formula  symmetry  functional  result
Mg-Al-In compound Mg₄AlIn₃  R3̄m  LDA  unit cell volume (hexagonal axes) 511.8 Å³; number of formula units Z 3; volume per atom 21.32 Å³
Mo₄Fe₄AlSi₃ (molybdenum iron aluminum silicide)  Pm  r²SCAN  unit cell volume (12 atoms) 159.5 Å³; volume per atom 13.29 Å³
Dy-Cu-Al compound DyCuAl₃  I4mm  revTPSS  cell volume (10 atoms) 177.5 Å³; volume per atom 17.75 Å³
Sc₃CuN₂S₂  P4̄m2  r²SCAN  unit-cell volume 134.6 Å³; number of atoms in the cell 8; volume per atom 16.82 Å³
monoclinic MnCuO₂  -  r2SCAN+U  unit cell volume (8 atoms) 92.72 Å³
Sn₂S₃Se  Pm  PET-OMat-S+D3(BJ) (machine-learned potential)  unit cell volume 281.8 Å³; number of formula units Z 2
Y-Pb compound YPb₃  Pm3̄m  r²SCAN  unit cell volume (Z = 1) 114.9 Å³
BaSr2Cu3O6  P6/mmm  r2SCAN+U  cell volume V 197.3 Å³; number of formula units Z 1
Lu-Pd-Ag-Au compound Lu₃Pd₆AgAu₂  C2/m  PET-OMat-S (machine-learned potential)  volume of the conventional unit cell 419.5 Å³; number of formula units Z 2; volume per atom 17.48 Å³
B2 RhY  Pm3̄m  PET-OMat-S (machine-learned potential)  unit cell volume 40.42 Å³; number of formula units Z 1; volume per atom 20.21 Å³
AlSi₂ (aluminum silicide)  R3̄m  PBEsol  unit-cell volume (hexagonal axes) 155.3 Å³; number of atoms in the cell 9
Ta-Nb-Mn compound TaNb₄Mn₅  P4/mmm  PET-OMat-S (machine-learned potential)  volume of the conventional unit cell 144.6 Å³; number of formula units Z 1; volume per atom 14.46 Å³
SmAlSF4  P21/c  r2SCAN+rVV10  unit cell volume 832.7 Å³; number of formula units Z 8
CuH₂OCl  Pmma  r²SCAN  unit-cell volume 113.4 Å³; number of formula units Z 2; volume per atom 11.34 Å³
K2S  P63/mmc  PBEsol  volume of the unit cell 166.1 Å³; number of formula units Z 2; volume per atom 27.69 Å³
Co₈V₅Ti₃Li₃Ge₈  R3m  r²SCAN  unit cell volume (hexagonal axes, 81 atoms) 1050 Å³; volume per atom 12.96 Å³
KCaHF2  Pnma  r²SCAN  unit cell volume (20 atoms) 337.4 Å³; volume per atom 16.87 Å³
Fe₂Mn₂WTiSi₂  I4̄2d  r²SCAN  conventional cell volume (Z = 4) 371.2 Å³
Mn-Ag-Au-Cu compound MnAg₄Au₄Cu₂  Cm  PBEsol  cell volume (22 atoms) 344.3 Å³; volume per atom 15.65 Å³
Hg₅In₂Se₈ (mercury indium selenide)  I4̄m2  r2SCAN+rVV10  unit cell volume 855.3 Å³; number of atoms in the cell 30; volume per atom 28.51 Å³
AuAg₂Sb (gold silver antimonide)  P6̄m2  PBE  unit cell volume (Z = 1) 82.56 Å³
Li₄Mn₂P₃O₁₂  P1̄  r2SCAN+U  cell volume V (42 atoms) 475.9 Å³; volume per atom 11.33 Å³
Na-Y-Tl compound NaYTl₂  P4/mmm  r²SCAN  cell volume 105.6 Å³; number of atoms in the cell 4
LaCN2F  Cmcm  PBEsol  cell volume (Z = 4) 258.6 Å³